Calculated properties

Crystal & Symmetry & System & Method & Result \\
\hline
Sc$_2$CoSiGe(010) & C2/m, no. 12 & slab thickness = 5.9 Å & r2SCAN+rVV10 & density of states within about 0.2 eV of the Fermi energy 0.816 states/eV per atom \\
LaPbSbO$_6$ & P312, no. 149 & (11$\bar{2}$0) biaxial strain, ε = +1% & r²SCAN & out-of-plane strain ε$_⊥$ for the (11$\bar{2}$0) orientation -0.980 % \\
CuMg$_{30}$VO$_{32}$ & Pmmm, no. 47 & - & r2SCAN+U & electric field gradient V$_{zz}$ at Cu 4.94 ×10²¹ V/m²; (V$_{xx}$ − V$_{yy}$)/V$_{zz}$ at the Cu site 0.30; unsigned quadrupole coupling constant (QCC) of Cu 26.3 MHz; position of the highest-frequency peak in the copper NQR spectrum 13.3 MHz; electric field gradient V$_{zz}$ at V 7.47 ×10²¹ V/m²; (V$_{xx}$ − V$_{yy}$)/V$_{zz}$ at the V site 0.82 \\
RhAsSe & P213 & electrons & HSE06 with spin–orbit coupling & Seebeck coefficient at 900 K and a carrier concentration of 1e+18 cm⁻³ -796 μV K⁻¹; Seebeck coefficient at 900 K and a carrier concentration of 1e+19 cm⁻³ -605 μV K⁻¹; Seebeck coefficient at 900 K and a carrier concentration of 1e+20 cm⁻³ -408 μV K⁻¹; Seebeck coefficient at 900 K and a carrier concentration of 1e+21 cm⁻³ -219 μV K⁻¹ \\